DFT results

- HfAlSi [P3212]: N12 unit cell volume 150.5 Å³, number of atoms in the cell 9, volume per atom 16.72 Å³
- tetragonal Al3Co2Cu [I4/mmm, No. 139]: EAM (force field) unit cell volume (24 atoms) 317.9 Å³
- monoclinic In2CsSb3 [Pm, No. 6]: r²SCAN+rVV10 unit cell volume 472.1 Å³, number of atoms in the cell 12, volume per atom 39.34 Å³
- cubic TaGaO4 [F-43m, No. 216]: PBEsol+U unit cell volume (24 atoms) 603.1 Å³, volume per atom 25.13 Å³
- B1 SrS: r²SCAN+D3(BJ) unit cell volume (Z = 4) 217.4 Å³
- trigonal ScGa2N3 [P3m1, No. 156]: LDA unit cell volume (6 atoms) 73.38 Å³
- tetragonal AlCu [P4/mmm, No. 123]: AM05 unit cell volume 26.05 Å³, number of formula units Z 1
- Zn5S4Se [I-4m2]: r²SCAN unit cell volume (20 atoms) 403.2 Å³, volume per atom 20.16 Å³
- orthorhombic ordered Na0.25Rb0.75H [Pmmm, No. 47]: PBE unit cell volume 192.9 Å³, number of atoms in the cell 8
- tetragonal Zn2Fe [I4/mmm, No. 139]: PBEsol unit cell volume (Z = 2) 76.04 Å³, volume per atom 12.67 Å³
- monoclinic CdN6 [C2, No. 5]: rev-vdW-DF2 unit cell volume 393.9 Å³, number of formula units Z 4
- roaldite (Fe4N): r²SCAN unit cell volume (Z = 1) 54.50 Å³, volume per atom 10.90 Å³
- BaSr2PbBr8 [Pmmm]: r²SCAN+rVV10 unit cell volume (Z = 1) 408.6 Å³
- α-Sb2Te3: r²SCAN+rVV10, at 300 K with vibrations unit cell volume (hexagonal axes, 15 atoms) 499.5 Å³
- orthorhombic SbO2 [Pna2_1, No. 33]: revPBE unit cell volume (24 atoms) 335.5 Å³, volume per atom 13.98 Å³
- rhombohedral BiBa2I [R-3m, No. 166]: r²SCAN unit cell volume (hexagonal axes, 12 atoms) 569.6 Å³
- tetragonal HfTiSb [I4/mmm, No. 139]: HSE06 unit cell volume 247.0 Å³, number of atoms in the cell 12
- tetragonal Mg2GeO4 [I-42d, No. 122]: r²SCAN unit cell volume (Z = 4) 338.5 Å³
- orthorhombic Sr2V3O18Se5 [Pnma, No. 62]: LAK unit cell volume 1655 Å³, number of formula units Z 4
- trigonal PaAlGeO6 [P-31c, No. 163]: r²SCAN unit cell volume (18 atoms) 198.4 Å³, volume per atom 11.02 Å³
- hexagonal RbSe [P-62m, No. 189]: vdW-DF2 unit cell volume (12 atoms) 501.1 Å³
- trigonal LuRb3Sb2O6 [P-3m1, No. 164]: r²SCAN unit cell volume (12 atoms) 237.4 Å³
- tetragonal Mo4WNb3 [P4/mmm, No. 123]: rMS-RPBEl unit cell volume (Z = 1) 130.9 Å³
- γ-PbCsI3: PBEsol unit cell volume (Z = 4) 876.6 Å³